Within r²SCAN+rVV10, triclinic La<sub>12</sub>Mn<sub>3</sub>Al<sub>4</sub>Se<sub>28</sub> (P1, triclinic) is found to have an E<sub>hull</sub> of 12 meV per atom, a cohesive energy of the solid of 5.10 eV atom⁻¹ and a crystallographic density D<sub>x</sub> of 5.64 g cm⁻³. monoclinic BiZnFeO<sub>5</sub> (P2<sub>1</sub>/c, monoclinic) was studied in r²SCAN+U, where its E<sub>hull</sub> equals 97 meV per atom, its crystallographic density D<sub>x</sub> equals 6.17 g cm⁻³ and its SOC-corrected formation energy equals -1.254 eV atom⁻¹. orthorhombic Cs<sub>2</sub>CaTe<sub>2</sub> (Ibam, orthorhombic) was studied in r²SCAN+rVV10, where its E<sub>hull</sub> equals 46 meV per atom, its cohesive energy of the solid equals 3.24 eV atom⁻¹, its crystallographic density D<sub>x</sub> equals 3.80 g cm⁻³ and its SOC-corrected formation energy equals -1.479 eV atom⁻¹. Within r²SCAN+U, triclinic Pb<sub>3</sub>Fe<sub>2</sub>F<sub>12</sub> (P-1, triclinic) is found to have an E<sub>hull</sub> of 0.0 meV per atom, a crystallographic density D<sub>x</sub> of 6.66 g cm⁻³ and a SOC-corrected formation energy of -2.557 eV atom⁻¹. Within r²SCAN, triclinic Rb<sub>3</sub>NbF<sub>6</sub> (P-1, triclinic) is found to have an E<sub>hull</sub> of 47 meV per atom, a cohesive energy of the solid of 4.42 eV atom⁻¹ and a crystallographic density D<sub>x</sub> of 3.90 g cm⁻³. Within r²SCAN+rVV10, orthorhombic Ba<sub>3</sub>InP<sub>3</sub> (Cmce, orthorhombic) is found to have an E<sub>hull</sub> of 27 meV per atom, a cohesive energy of the solid of 3.99 eV atom⁻¹ and a crystallographic density D<sub>x</sub> of 4.58 g cm⁻³. Within r²SCAN, orthorhombic Pb<sub>2</sub>HgNpO<sub>8</sub> (Cmmm, orthorhombic) is found to have an E<sub>hull</sub> of 73 meV per atom, a cohesive energy of the solid of 4.26 eV atom⁻¹, a crystallographic density D<sub>x</sub> of 9.31 g cm⁻³ and a SOC-corrected formation energy of -1.469 eV atom⁻¹. Within r²SCAN, tetragonal Rb<sub>3</sub>Cr(O<sub>2</sub>)<sub>4</sub> (I-42m, tetragonal) is found to have an E<sub>hull</sub> of 231 meV per atom, a cohesive energy of the solid of 3.63 eV atom⁻¹ and a crystallographic density D<sub>x</sub> of 3.82 g cm⁻³. monoclinic Na<sub>3</sub>Nd(BO<sub>3</sub>)<sub>2</sub> (P2<sub>1</sub>/c, monoclinic) was studied in r²SCAN (remark: 4f levels left out), where its E<sub>hull</sub> equals 0.0 meV per atom and its crystallographic density D<sub>x</sub> equals 3.74 g cm⁻³. In experiments on it, the density is 3.7 g/cm³ (monoclinic, single crystal). trigonal Cs<sub>3</sub>Pb<sub>2</sub>CdBr<sub>9</sub> (P-3m1, trigonal) was studied in r²SCAN+rVV10, where its E<sub>hull</sub> equals 27 meV per atom, its cohesive energy of the solid equals 3.01 eV atom⁻¹, its crystallographic density D<sub>x</sub> equals 4.79 g cm⁻³ and its SOC-corrected formation energy equals -1.429 eV atom⁻¹. LiBiHg2S4 (I-42m) was studied in r²SCAN+rVV10, where its E<sub>hull</sub> equals 108 meV per atom, its cohesive energy of the solid equals 2.69 eV atom⁻¹, its crystallographic density D<sub>x</sub> equals 6.04 g cm⁻³ and its SOC-corrected formation energy equals -0.417 eV atom⁻¹. monoclinic Sr<sub>2</sub>YNpO<sub>6</sub> (P2<sub>1</sub>/c, monoclinic) was studied in r²SCAN, where its E<sub>hull</sub> equals 0.0 meV per atom, its cohesive energy of the solid equals 6.37 eV atom⁻¹, its crystallographic density D<sub>x</sub> equals 6.51 g cm⁻³ and its SOC-corrected formation energy equals -3.480 eV atom⁻¹. cubic CuHfF<sub>6</sub> (Fm-3m, cubic) was studied in r²SCAN, where its E<sub>hull</sub> equals 49 meV per atom, its cohesive energy of the solid equals 5.13 eV atom⁻¹, its crystallographic density D<sub>x</sub> equals 4.60 g cm⁻³ and its SOC-corrected formation energy equals -3.184 eV atom⁻¹. Within r²SCAN+U+rVV10, monoclinic Rb<sub>2</sub>NiHCl<sub>6</sub> (C2/m, monoclinic) is found to have an E<sub>hull</sub> of 78 meV per atom and a crystallographic density D<sub>x</sub> of 3.13 g cm⁻³. Within r²SCAN+U, trigonal MnSnVF<sub>6</sub> (P-31c, trigonal) is found to have an E<sub>hull</sub> of 84 meV per atom, a crystallographic density D<sub>x</sub> of 4.20 g cm⁻³ and a SOC-corrected formation energy of -2.718 eV atom⁻¹. Within r²SCAN+rVV10, C14H8Cl2N4 (P21/c) is found to have an E<sub>hull</sub> of 416 meV per atom, a cohesive energy of the solid of 5.19 eV atom⁻¹ and a crystallographic density D<sub>x</sub> of 1.66 g cm⁻³.